Task: estimate the DFT (r2SCAN) result for Mg<sub>2</sub>GaVO<sub>6</sub> (R3, #146) (temp. 300 K).
Answer: cubic forces at classical thermal displacements percent of harmonic 15, four phonon percent of heat carrying phonons scattering 24 and tunnelling percent of conductivity 12

Q: What does DFT (r2SCAN) give for CeHf7O16 (P-1) (at 300 K)?
A: The cubic forces at classical thermal displacements percent of harmonic is 12 and the four phonon percent of heat carrying phonons scattering is 7.

Q: What does DFT (r2SCAN) give for HgZnS2 (Pmn21) (at 300 K)?
A: The cubic forces at classical thermal displacements percent of harmonic is 24, the four phonon percent of heat carrying phonons scattering is 31 and the tunnelling percent of conductivity is 8.

Task: estimate the r2SCAN+rVV10 result for GeO (Pmn2<sub>1</sub>, #31) (temp. 600 K).
Answer: cubic forces at classical thermal displacements percent of harmonic 25, four phonon percent of heat carrying phonons scattering 23 and tunnelling percent of conductivity 3